Computed values

Compound	Symmetry	Theory	Result
Bi₂Y₂La	P4/mbm	r2SCAN+rVV10	hull distance 79 meV/atom; E_coh per atom 4.52 eV per atom; D(E_F) 0.38 per eV per atom; band value of the electronic specific heat coefficient 4.45 mJ/(mol K²); D_calc 7.90 g/cc; ΔE_f with SOC -0.895 eV per atom
AlReCr	I4mm	r²SCAN	hull distance 79 meV/atom; E_coh per atom 5.04 eV per atom; D(E_F) 0.41 per eV per atom; band value of the electronic specific heat coefficient 2.88 mJ/(mol K²); D_calc 11.03 g/cc; ΔE_f with SOC -0.146 eV per atom
Li5Hg3	Cmmm	r²SCAN	hull distance 6 meV/atom; E_coh per atom 1.49 eV per atom; D(E_F) 0.34 per eV per atom; band value of the electronic specific heat coefficient 6.48 mJ/(mol K²); D_calc 7.57 g/cc; ΔE_f with SOC -0.373 eV per atom
AlCu₂SrS₄	I-42m	r²SCAN	hull distance 54 meV/atom; E_coh per atom 4.25 eV per atom; D(E_F) 0.34 per eV per atom; band value of the electronic specific heat coefficient 6.48 mJ/(mol K²); D_calc 3.89 g/cc